Calculations on P2TeO7 [P-1] (gap: G0W0) with the Bethe-Salpeter equation (on r²SCAN's bands) yield a S1 exciton binding energy (BSE) of 0.876 eV, an energy of the first bright exciton relative to the lowest singlet exciton of 0.000 meV, an energy difference ΔE between the first non-dark singlet state and the lowest singlet state of 0.000 meV, a total oscillator strength of the first bright excitonic transition of 2.46 per nm³, a polarization-maximized oscillator strength of the lowest bright excitonic transition of 7.4 per nm³ and a singlet–triplet exchange splitting of the lowest exciton of 691.5 meV.